First-principles data

Task: estimate the r2SCAN meta-GGA result for Y2Ni2Cu2ZnCd in Pm (1 + 1 superlattice).
Answer: formation energy -0.3 eV/atom

Q: What does HSE06 hybrid DFT give for tetragonal Ba₂CaCuSr in #123 (remark: doubtful: it includes the strain energy of another functional's geometry)?
A: The formation energy is 0.0 eV/atom.

Q: What does r²SCAN+rVV10 give for monoclinic Fe₅Ge₂ in #12?
A: The formation energy is 0.0 eV/atom.

Q: What does r2SCAN meta-GGA give for rhombohedral AgPd₂Sc₄Zn in #166?
A: The formation energy is -0.6 eV/atom.

Task: estimate the DFT (PBEsol) result for tetragonal In₂N₄ScY in #119.
Answer: formation energy -0.9 eV/atom

Q: What does HSE06 hybrid DFT give for hexagonal AuMg₃Si₂Y₃ in #189 (remark: doubtful: it includes the strain energy of another functional's geometry)?
A: The formation energy is -0.8 eV/atom.

Task: estimate the optB88-vdW result for monoclinic CdCuO₆Se₂ in #14.
Answer: formation energy -1.0 eV/atom

Task: estimate the DFT (PBEsol) result for trigonal CGe₂Si₅ in #156.
Answer: formation energy 0.3 eV/atom

Task: estimate the DFT-LDA result for monoclinic F₆H₃In₂Tl in #12 (remark: doubtful: it includes the strain energy of another functional's geometry).
Answer: formation energy -1.7 eV/atom

Task: estimate the HSE06 hybrid DFT result for trigonal C₃V₂Zr₄ in #157.
Answer: formation energy -0.5 eV/atom

Task: estimate the DFT (PBEsol) result for rhombohedral FeO₃Ti in #161.
Answer: formation energy -2.3 eV/atom
Experiment gives FeO3Ti (ilmenite, R-3) a formation enthalpy of -1231.3 kJ/mol (298 K).

Task: estimate the DFT-LDA result for tetragonal AlCuIrNb in #131 (remark: doubtful: it includes the strain energy of another functional's geometry).
Answer: formation energy -0.3 eV/atom

Task: estimate the r2SCAN meta-GGA result for NaCl-type zirconium monoarsenide.
Answer: formation energy -1.3 eV/atom

Task: estimate the PET-OMat-S (machine-learned potential) result for tetragonal GaInTi₂ in #123.
Answer: formation energy -0.3 eV/atom

Task: estimate the r²SCAN+rVV10 result for triclinic C₉H₁₀Br₂N₂O₃ in #2.
Answer: formation energy -0.3 eV/atom

Task: estimate the DFT-LDA result for tetragonal Ga₂MgN₄Pb in #121 (remark: doubtful: it includes the strain energy of another functional's geometry).
Answer: formation energy -0.4 eV/atom